DFT results

formula  symmetry  case  theory  median mean free path of heat carriers [nm]  median group velocity vg of the heat carriers [km s⁻¹]  τ_median of heat-conducting phonons [ps]
monoclinic Mn2V3O8  C2/m  at 300 K  r2SCAN+U  29  3.9  6.4